{"formula": "YNi2Ge3", "sg": "#139", "xc": "r2SCAN meta-GGA", "partial DOS of Y 4d states at E_F per eV and Y atom": 0.60, "partial DOS of Ni 3d states at E_F per eV and Ni atom": 0.58, "partial DOS of Ge 4s states at E_F per eV and Ge atom": 0.039, "partial DOS of Ge 4p states at E_F per eV and Ge atom": 0.28}
{"formula": "Pd13Au3", "sg": "Amm2", "xc": "r2SCAN meta-GGA", "partial DOS of Pd 4d states at E_F per eV and Pd atom": 1.41, "partial DOS of Au 5d states at E_F per eV and Au atom": 0.34}
{"formula": "Hf2Ni3", "sg": "#139", "xc": "r2SCAN meta-GGA", "partial DOS of Hf 5d states at E_F per eV and Hf atom": 0.48, "partial DOS of Ni 3d states at E_F per eV and Ni atom": 0.28}
{"formula": "LaRh6Si4", "sg": "#187", "xc": "r2SCAN meta-GGA", "partial DOS of La 5d states at E_F per eV and La atom": 0.34, "partial DOS of La 4f states at E_F per eV and La atom": 0.043, "partial DOS of Rh 4d states at E_F per eV and Rh atom": 0.35, "partial DOS of Si 3p states at E_F per eV and Si atom": 0.14}
{"formula": "Mg6AgAu", "sg": "P-6m2", "xc": "r2SCAN meta-GGA", "partial DOS of Ag 4d states at E_F per eV and Ag atom": 0.023, "partial DOS of Au 5d states at E_F per eV and Au atom": 0.037}
{"formula": "PdAgZnGa", "sg": "#216", "xc": "r2SCAN meta-GGA", "partial DOS of Pd 4d states at E_F per eV and Pd atom": 0.21, "partial DOS of Ag 4d states at E_F per eV and Ag atom": 0.056, "partial DOS of Zn 3d states at E_F per eV and Zn atom": 0.007, "partial DOS of Ga 4s states at E_F per eV and Ga atom": 0.099, "partial DOS of Ga 4p states at E_F per eV and Ga atom": 0.44}
{"formula": "LaNiC", "sg": "P-1", "xc": "r2SCAN meta-GGA", "partial DOS of La 5d states at E_F per eV and La atom": 0.73, "partial DOS of La 4f states at E_F per eV and La atom": 0.086, "partial DOS of Ni 3d states at E_F per eV and Ni atom": 0.41, "partial DOS of C 2p states at E_F per eV and C atom": 0.19}
{"formula": "V10Ge6B", "sg": "#162", "xc": "r2SCAN meta-GGA", "partial DOS of V 3d states at E_F per eV and V atom": 0.99, "partial DOS of Ge 4s states at E_F per eV and Ge atom": 0.004, "partial DOS of Ge 4p states at E_F per eV and Ge atom": 0.064, "partial DOS of B 2p states at E_F per eV and B atom": 0.032}
{"formula": "Ca2CoIr3Ga4", "sg": "P-4m2", "xc": "r2SCAN meta-GGA", "partial DOS of Ca 3d states at E_F per eV and Ca atom": 0.24, "partial DOS of Co 3d states at E_F per eV and Co atom": 0.86, "partial DOS of Ir 5d states at E_F per eV and Ir atom": 0.43, "partial DOS of Ga 4s states at E_F per eV and Ga atom": 0.056, "partial DOS of Ga 4p states at E_F per eV and Ga atom": 0.37}
{"formula": "BaRuRhGe2", "sg": "I-4m2", "xc": "r2SCAN meta-GGA", "partial DOS of Ba 5d states at E_F per eV and Ba atom": 0.29, "partial DOS of Ru 4d states at E_F per eV and Ru atom": 0.64, "partial DOS of Rh 4d states at E_F per eV and Rh atom": 0.27, "partial DOS of Ge 4s states at E_F per eV and Ge atom": 0.042, "partial DOS of Ge 4p states at E_F per eV and Ge atom": 0.23}
{"formula": "Sr2Au4Ge3As", "sg": "#115", "xc": "r2SCAN meta-GGA", "partial DOS of Sr 4d states at E_F per eV and Sr atom": 0.32, "partial DOS of Au 5d states at E_F per eV and Au atom": 0.13, "partial DOS of Ge 4s states at E_F per eV and Ge atom": 0.057, "partial DOS of Ge 4p states at E_F per eV and Ge atom": 0.54, "partial DOS of As 4s states at E_F per eV and As atom": 0.065, "partial DOS of As 4p states at E_F per eV and As atom": 0.42}
{"formula": "ScMgZn", "sg": "#194", "xc": "r2SCAN meta-GGA", "partial DOS of Sc 3d states at E_F per eV and Sc atom": 1.19, "partial DOS of Zn 3d states at E_F per eV and Zn atom": 0.012}